Calculated properties

Q: What does DFT-r2SCAN give for In5AlAs3Sb3 in Amm2?
A: The formation energy per atom is -0.05 eV per atom.

Q: What does HSE06+D3(BJ) give for a sheet of UO2F2 in R-3m (2 layers)?
A: The calculated E_g^dir is 5.043 eV and the m_h* (harmonic average over directions) is 4.961 m_0.